Q: What does strained cells' levels (r2SCAN, without spin-orbit coupling) give for SrGe₂As₂ (P4₂mc) (temperature: 300, bands: hse06, carriers: holes, doping: 19)?
A: The deformation potential constant for holes is 0.6 eV.

Task: estimate the strained cells' levels (r2SCAN, without spin-orbit coupling) result for the barium bismuth nitride Ba₃BiN (R3̄m) (temperature: 600, bands: hse06, carriers: holes, doping: 19).
Answer: deformation potential constant for holes 1.6 eV

Task: estimate the strained cells' levels (r2SCAN, without spin-orbit coupling) result for Sr₄SeS₃ (C2/m).
Answer: deformation potential constant for holes 2.4 eV

Task: estimate the strained cells' levels (r2SCAN, without spin-orbit coupling) result for the La-Cu-Bi compound La₃Cu₃Bi₄ (I4̄3d) (temperature: 900, bands: hse06, carriers: holes, doping: 19).
Answer: deformation potential constant for holes 1.3 eV